{"compound": "FeUN2Br2", "space_group": "Cmcm", "method": "r2SCAN+rVV10", "volume of the conventional unit cell (Z = 4) [Å³]": 463.9, "volume per atom [Å³]": 19.33}
{"compound": "Mn2CoCuSb2", "space_group": "R3m", "method": "PBE", "cell volume (hexagonal axes, Z = 3) [Å³]": 316.0, "volume per atom [Å³]": 17.55}
{"compound": "YAlC", "space_group": "Cmcm", "method": "HSE06", "cell volume V (12 atoms) [Å³]": 195.2}
{"compound": "Rb2Al2As2O7", "space_group": "Imm2", "method": "PBEsol", "unit cell volume (26 atoms) [Å³]": 466.0}